Calculated properties

Within GFN1-xTB (tight binding), InGa5N6 in P3m1, #156 is found to have a unit cell volume (Z = 1) of 162.9 Å³. hexagonal Laves phase ZrAl2 was studied in r²SCAN+D4, where its cell volume equals 209.4 Å³ and its number of atoms in the cell equals 12. Within DFT-r2SCAN, Pb2HgUO8 in Pmmm, #47 is found to have a volume of the unit cell (Z = 1) of 176.2 Å³. Within DFT-r2SCAN, Ba2SrFeN3 in C2/m is found to have a unit-cell volume (Z = 4) of 522.2 Å³. Na3LiSn2O6 in C2/m, #12 was studied in DFT-r2SCAN, where its unit cell volume equals 275.3 Å³, its number of atoms in the cell equals 24 and its volume per atom equals 11.47 Å³. Within DFT-PBEsol, Ga2Al2N3As in Cmm2, #35 is found to have a unit-cell volume (16 atoms) of 214.2 Å³. Within DFT-PBEsol, Ga2Al2As3Bi in Cmm2 is found to have a volume of the unit cell (16 atoms) of 397.6 Å³ and a volume per atom of 24.85 Å³. Within DFT-r2SCAN, Ge3C in Imm2, #44 is found to have a unit cell volume of 275.6 Å³, a number of formula units Z of 4 and a volume per atom of 17.22 Å³. Ca2Pd4Sb3As in P-4m2, #115 was studied in DFT-r2SCAN, where its unit cell volume (10 atoms) equals 218.0 Å³. Within DFT-PBEsol, Sn2GeTe3 in P-3m1, #164 is found to have a unit-cell volume of 175.6 Å³, a number of atoms in the cell of 6 and a volume per atom of 29.26 Å³. FeGeO3 in Cc, #9 was studied in r²SCAN+U, where its unit cell volume (20 atoms) equals 196.0 Å³. Within r²SCAN+rVV10, Sc2S5 in P-1, #2 is found to have a cell volume V (14 atoms) of 321.3 Å³ and a volume per atom of 22.95 Å³. Within DFT-r2SCAN, Ti2Sn in P6_3/mmc, #194 is found to have a unit-cell volume (Z = 2) of 108.9 Å³ and a volume per atom of 18.14 Å³. Within SevenNet-0 (machine-learned potential), NiZnSi in Pmmm is found to have a unit cell volume (Z = 1) of 42.49 Å³ and a volume per atom of 14.16 Å³. Within MS-B86bl, Sc2Zr2CoNiZn2 in I4mm, #107 is found to have a cell volume V (16 atoms) of 275.1 Å³. Dy3ScV4O16 in P-4m2, #115 was studied in DFT-PBEsol, where its cell volume equals 306.0 Å³, its number of atoms in the cell equals 24 and its volume per atom equals 12.75 Å³. MgZn6Te7 in R3m, #160 was studied in PET-MAD-S 1.6+D3(BJ) (machine-learned potential), where its cell volume V (hexagonal axes, 42 atoms) equals 1203 Å³. Nb4V2C3 in C2/m, #12 was studied in MACE-MPA-0 (machine-learned potential), where its unit cell volume (18 atoms) equals 236.7 Å³. Ba4SrCr5O14 in P-3m1 was studied in PBE+U, where its volume of the unit cell (24 atoms) equals 349.7 Å³. MgFeO4 in Pnc2, #30 was studied in DFT-PBEsol, where its cell volume (12 atoms) equals 117.8 Å³ and its volume per atom equals 9.820 Å³. Within DFT-r2SCAN, C15 CaPt2 is found to have a cell volume V (Z = 8) of 447.4 Å³. SrCaAl2Nb2O10 in Pc, #7 was studied in DFT-r2SCAN, where its unit cell volume equals 414.7 Å³, its number of formula units Z equals 2 and its volume per atom equals 12.96 Å³. YbSiTe3 in R-3, #148 was studied in r²SCAN+rVV10, where its unit cell volume (hexagonal axes) equals 961.8 Å³ and its number of formula units Z equals 6. BeB2S4 in I-4, #82 was studied in DFT-r2SCAN, where its volume of the conventional unit cell equals 198.2 Å³ and its number of atoms in the cell equals 14. CsRbZnO2 in C2/m was studied in DFT-r2SCAN, where its unit cell volume equals 412.0 Å³, its number of atoms in the cell equals 20 and its volume per atom equals 20.60 Å³. Within DFT-r2SCAN, Na4GaCl5 in C2/m, #12 is found to have a volume of the conventional unit cell (20 atoms) of 464.8 Å³. Within DFT-r2SCAN, La2Pt4Al3 in Cmce, #64 is found to have a volume of the unit cell of 686.9 Å³, a number of atoms in the cell of 36 and a volume per atom of 19.08 Å³. Y3Te2Se in P-3m1, #164 was studied in DFT-HSE06, where its conventional cell volume (Z = 1) equals 162.6 Å³. Within r²SCAN+rVV10, Ba3Ga2Se6 in C2/c, #15 is found to have a conventional cell volume of 1320 Å³ and a number of formula units Z of 4. Zr8Au in I4/mmm, #139 was studied in MACE-MPA-0 (machine-learned potential) (remark: doubtful: it relaxed to a cell whose proportions differ from the given one's by over 8%), where its cell volume equals 402.2 Å³ and its number of formula units Z equals 2. Within PET-OMat-S (machine-learned potential), Pb3Sn2S5 in C2/m, #12 is found to have a unit cell volume of 524.1 Å³ and a number of atoms in the cell of 20. Within DFT-PBE, Sc5Al2N7 in C2/m, #12 is found to have a unit cell volume of 300.5 Å³ and a number of atoms in the cell of 28.